{"compound": "Mg2WAu3", "space_group": "P4/mmm, #123", "method": "WC", "volume of the conventional unit cell (6 atoms) [Å³]": 101.4, "volume per atom [Å³]": 16.90}
{"compound": "δ-TaN", "space_group": "Fm-3m, #225", "method": "r2SCAN", "volume of the conventional unit cell [Å³]": 84.96, "number of formula units Z": 4}
{"compound": "WNb2S4Se2", "space_group": "P-6m2, #187", "method": "r2SCAN+D3(BJ)", "unit-cell volume [Å³]": 181.7, "number of atoms in the cell": 9}
{"compound": "LaZn5", "space_group": "P6/mmm, #191", "method": "PET-OMat-S (machine-learned potential)", "cell volume V [Å³]": 110.3, "number of formula units Z": 1, "volume per atom [Å³]": 18.39}
{"compound": "Y2Zn2O5", "space_group": "C2/c, #15", "method": "r2SCAN", "unit cell volume [Å³]": 1026, "number of formula units Z": 8}
{"compound": "Sr2PtO4", "space_group": "I41/acd, #142", "method": "r2SCAN", "cell volume V [Å³]": 786.2, "number of atoms in the cell": 56, "volume per atom [Å³]": 14.04}
{"compound": "Mg3Mo7O24", "space_group": "Pc, #7", "method": "r2SCAN+U", "cell volume [Å³]": 1171, "number of atoms in the cell": 68}
{"compound": "Ca2AlCrF10", "space_group": "P-1", "method": "PBEsol", "volume of the conventional unit cell [Å³]": 189.6, "number of atoms in the cell": 14, "volume per atom [Å³]": 13.54}